EuKPO4 in No. 62 / r2SCAN meta-GGA / elastic constant (C44) 12.5 GPa / elastic constant (C55) 35.2 GPa / elastic constant (C66) 39.6 GPa
Y6Te2Se in C2/m / r²SCAN+rVV10 / elastic constant (C44) 48.7 GPa / elastic constant (C55) 31.3 GPa / elastic constant (C66) 58.1 GPa / elastic constant (C15) -5.7 GPa / elastic constant (C25) -4.1 GPa / elastic constant (C35) 9.6 GPa
Pd2Mg3Si in No. 12 / r2SCAN meta-GGA / elastic constant (C11) 130 GPa / elastic constant (C12) 44.6 GPa / elastic constant (C13) 78.4 GPa / elastic constant (C22) 118 GPa / elastic constant (C23) 48.4 GPa / elastic constant (C33) 88.3 GPa
TiZrMg in No. 63 / r2SCAN meta-GGA / elastic constant (C11) 91.5 GPa / elastic constant (C12) 42.4 GPa / elastic constant (C13) 81.2 GPa / elastic constant (C22) 107 GPa / elastic constant (C23) 42.6 GPa / elastic constant (C33) 89.6 GPa